First-principles data

Compound  Space group  Theory  Largest on-site spin moment (sphere-integrated) [Bohr magnetons]  observed
Y3Co4B4C3  I4/mmm  DFT (r2SCAN)  1.10  -
CeMg  P4/mmm  DFT (r2SCAN)  1.22  CeMg (CsCl type, Pm-3m): ordered moment 1.85 μB (for Ce, 4.2 K)